zinc-blende gallium phosphide (space group F-43m, No. 216), O replacing P next to N replacing P by DFT-HSE06 (remark: shallow levels aren't counted) → maximum stable defect charge q 1 e, lowest charge at which the defect is stable -1 e
bixbyite indium oxide, Zr replacing In next to Mg replacing In by DFT-HSE06 (remark: shallow levels aren't counted) → maximum stable defect charge q 1 e, lowest charge at which the defect is stable 0 e
Cu2O (space group Pn-3m), Cl on O's site next to Mg on Cu's site by DFT-HSE06 (remark: Cl_O–Mg_Cu can rearrange into a lower defect; shallow levels aren't counted) → maximum stable defect charge q 2 e, lowest charge at which the defect is stable -1 e
cubic boron arsenide (space group F-43m, No. 216), B vacancy next to Si replacing As by DFT-HSE06 (remark: shallow levels aren't counted) → maximum stable defect charge q 0 e, lowest charge at which the defect is stable -2 e
anatase TiO2 (space group I41/amd), vacancy of O next to interstitial H by DFT-HSE06 (remark: shallow levels aren't counted) → maximum stable defect charge q 3 e
CuAu-I ordered InGaAs2 (space group P-4m2), Sn on In's site next to a vacancy of In, an ordered alloy by DFT-HSE06 (remark: Sn_In–v_In can rearrange into a lower defect; shallow levels aren't counted) → maximum stable defect charge q 0 e, lowest charge at which the defect is stable -2 e
ordered Hf0.5Zr0.5O2 (space group Pc, No. 7), Si replacing Hf next to F replacing O, an ordered alloy by DFT-HSE06 (remark: shallow levels aren't counted) → maximum stable defect charge q 1 e
zirconium silicate (space group I4_1/amd, No. 141), P replacing Si next to P replacing Si by DFT-HSE06 (remark: shallow levels aren't counted) → maximum stable defect charge q 2 e
alpha-quartz silica (space group P3_221, No. 154), Hf replacing Si next to Al replacing Si by DFT-HSE06 (remark: the host may rearrange around Al_Si–Hf_Si(+1); shallow levels aren't counted) → maximum stable defect charge q 1 e
cubic gallium arsenide, Si replacing As next to O replacing As by DFT-HSE06 (remark: shallow levels aren't counted) → maximum stable defect charge q 0 e
IGZO (space group P2/m, No. 10), Zn vacancy next to Al replacing Ga, an ordered alloy by DFT-HSE06 (remark: the host may rearrange around Al_Ga–v_Zn(+1); a lower state of Al_Ga–v_Zn(+1) may be missing; Al_Ga–v_Zn can rearrange into a lower defect; shallow levels aren't counted) → maximum stable defect charge q 1 e
4H-silicon carbide, Ti replacing Si next to Cl replacing C by DFT-HSE06 (remark: shallow levels aren't counted) → maximum stable defect charge q 3 e, lowest charge at which the defect is stable -1 e
wurtzite gallium nitride (space group P6_3mc, No. 186), Ga vacancy next to B replacing Ga by DFT-HSE06 (remark: B_Ga–v_Ga(+2) can rearrange into a lower defect; the host may rearrange around B_Ga–v_Ga(+2); B_Ga–v_Ga can rearrange into a lower defect; shallow levels aren't counted) → maximum stable defect charge q 2 e
wurtzite aluminum nitride (space group P6_3mc, No. 186), Hf replacing Al next to Ge replacing Al by DFT-HSE06 (remark: shallow levels aren't counted) → maximum stable defect charge q 2 e, lowest charge at which the defect is stable -2 e
monoclinic HfO2 (space group P21/c), Nb on Hf's site next to a vacancy of Hf by DFT-HSE06 (remark: the host may rearrange around Nb_Hf–v_Hf(+1); Nb_Hf–v_Hf can rearrange into a lower defect; shallow levels aren't counted) → maximum stable defect charge q 1 e
tetragonal germanium dioxide, Si replacing Ge next to Ga replacing Ge by DFT-HSE06 (remark: shallow levels aren't counted) → maximum stable defect charge q 1 e, lowest charge at which the defect is stable -1 e